Calculated properties

[DD-r²SCANH] RaMnTeO6 [P312], P = 2 GPa: maximum site-projected spin moment = 2.943 μ_B
[MN15-L] FrOsF6 [R-3m], ε_biax = +2% in the (10-10) plane: maximum site-projected spin moment = 2.511 μ_B
[rev-vdW-DF2] H2MnO2 [C2/m], ε_biax = -1% in the (001) plane: maximum site-projected spin moment = 4.462 μ_B, energy difference ΔE with respect to the unstrained lattice = 1.000 meV/atom, mean in-plane normal stress in the tension-positive convention = -1.596 GPa; vs measured: unstrained H2MnO2 (trigonal, P-3m1): ordered moment = 4.9 μB (for Mn, 4.2 K)
[HISS] PrZnSbO [P4/nmm]: maximum site-projected spin moment = 1.887 μ_B
[SCAN] TiTaO4 [I41md]: maximum site-projected spin moment = 0.804 μ_B
[HSE06] Ca2MnTaO6 [P21/m]: maximum site-projected spin moment = 3.775 μ_B
[HSE06] Ni5O8 [C2/m] (remark: not the ground state): maximum site-projected spin moment = 1.680 μ_B
[HSE06] BaCoO2 [Cmme], +1.5% biaxial strain in the (010) plane, other dimensions held (remark: doubtful: the cells may be in different spin or electronic states, so their differences needn't come from the stated change): maximum site-projected spin moment = 2.626 μ_B